Simulation summary

When Pb₄AuCs₃ [No. 59] is calculated with DFT-r2SCAN, the average Bader charge of Cs is 0.72 e, the average Bader charge of Au is -0.75 e and the average Bader charge of Pb is -0.35 e.
We ran DFT-r2SCAN on Al₄GaIrY [No. 123] and found that its average Bader charge of Y is 1.39 e, its average Bader charge of Ir is -5.27 e, its average Bader charge of Ga is -1.15 e and its average Bader charge of Al is 1.26 e.
When NiCa₃Sr [No. 31] is calculated with r²SCAN+rVV10, the average Bader charge of Sr is 0.92 e, the average Bader charge of Ca is 0.72 e and the average Bader charge of Ni is -3.09 e.
When Sc3TiRu4 [R-3m] is calculated with DFT-r2SCAN, the average Bader charge of Sc is 1.48 e, the average Bader charge of Ti is 1.40 e and the average Bader charge of Ru is -1.46 e.